With r2SCAN+U, we obtain for LiCoInF$_6$ (lithium cobalt indium fluoride) [P4$_2$nm, No. 102] a C$_{11}$ of 95.5 GPa, a C$_{12}$ of 72.2 GPa, a C$_{13}$ of 54.6 GPa, a C$_{33}$ of 143 GPa, a C$_{44}$ of 31.9 GPa and a C$_{66}$ of 67.9 GPa.
Calculations on Ru4CuAl5 [P4/mmm] with DFT-r2SCAN yield a C$_{11}$ of 311 GPa, a C$_{12}$ of 152 GPa, a C$_{13}$ of 130 GPa, a C$_{33}$ of 332 GPa, a C$_{44}$ of 120 GPa and a C$_{66}$ of 136 GPa.
With r2SCAN+rVV10 and r2SCAN, we obtain for Ag$_2$HgGeTe$_3$S [Cm, No. 8] a C$_{46}$ of -0.8 GPa.
Calculations on K$_6$InF$_{12}$ (potassium indium fluoride) [R$\bar{3}$, No. 148] with DFT-r2SCAN yield a C$_{11}$ of 46.0 GPa, a C$_{12}$ of 23.8 GPa, a C$_{13}$ of 18.2 GPa, a C$_{33}$ of 42.4 GPa, a C$_{44}$ of 8.8 GPa and a C$_{14}$ of 1.5 GPa.
With DFT-r2SCAN, we obtain for Cu6GaAl [P-6m2] a C$_{11}$ of 217 GPa, a C$_{12}$ of 136 GPa, a C$_{13}$ of 93.4 GPa, a C$_{33}$ of 273 GPa and a C$_{44}$ of 53.7 GPa.
With DFT-r2SCAN, we obtain for Y$_2$Co$_2$Si$_2$C [C2/m, No. 12] a C$_{46}$ of 7.0 GPa.
Calculations on FeSiP$_6$ [C2/m, No. 12] with DFT-r2SCAN yield a C$_{46}$ of -4.0 GPa.
Calculations on Nb$_3$Zn intermetallic [Pm$\bar{3}$n, No. 223] with DFT-r2SCAN yield a C$_{11}$ of 295 GPa, a C$_{12}$ of 103 GPa and a C$_{44}$ of 37.4 GPa.
With DFT-r2SCAN, we obtain for Y2PdPt [Pmn21] a C$_{44}$ of 31.8 GPa, a C$_{55}$ of 43.0 GPa and a C$_{66}$ of 40.5 GPa.
Calculations on VCo$_2$B$_4$ (vanadium cobalt boride) [Immm, No. 71] with DFT-r2SCAN yield a C$_{44}$ of 218 GPa, a C$_{55}$ of 231 GPa and a C$_{66}$ of 208 GPa.
Calculations on Ho$_6$RhBi$_2$ intermetallic [P$\bar{6}$2m, No. 189] with r2SCAN+rVV10 yield a C$_{11}$ of 106 GPa, a C$_{12}$ of 56.7 GPa, a C$_{13}$ of 45.7 GPa, a C$_{33}$ of 104 GPa and a C$_{44}$ of 46.4 GPa.
Calculations on Ba3YSb3 [C2/c] with r2SCAN+rVV10 yield a C$_{11}$ of 62.7 GPa, a C$_{12}$ of 16.9 GPa, a C$_{13}$ of 16.4 GPa, a C$_{22}$ of 63.8 GPa, a C$_{23}$ of 26.9 GPa and a C$_{33}$ of 75.4 GPa.